Formula	Symmetry	Theory	Result
Zr2Co4MgZn	Amm2	PET-OMat-S (machine-learned potential)	volume of the conventional unit cell 228.1 Å³; number of formula units Z 2
monoclinic Ti<sub>2</sub>La<sub>2</sub>O<sub>7</sub>	-	PBE+D3	volume of the conventional unit cell 558.4 Å³; number of formula units Z 4
Ag<sub>2</sub>CuY<sub>3</sub>	P4/mmm, tetragonal	HSEsol	volume of the conventional unit cell 134.5 Å³; number of atoms in the cell 6
PdLi<sub>2</sub>I<sub>6</sub>	I4/mmm, tetragonal	PBE	volume of the conventional unit cell 657.3 Å³; number of atoms in the cell 18